We ran HSE06 hybrid DFT on substitutional Pb on the Al site in non-crystalline O-Zr-Al (18.2 at.% Zr and 18.2 at.% Al, balance O) (mean over sites) (remark: this method missed its lab check; a learned potential made the glass) and found that its E_t − E_V, vertical transition +1 → 0 is 4.13 eV, its +1 → 0 charge transition level below the conduction band bottom, atoms fixed in the relaxed structure of charge state +1 is 1.14 eV, its E_t − E_V, vertical transition 0 → +1 is 1.01 eV, its 0 → +1 charge transition level below the conduction band bottom, atoms fixed in the relaxed structure of charge state 0 is 4.26 eV, its E_t − E_V, vertical transition 0 → -1 is 3.30 eV and its 0 → -1 charge transition level below the conduction band bottom, atoms fixed in the relaxed structure of charge state 0 is 1.97 eV.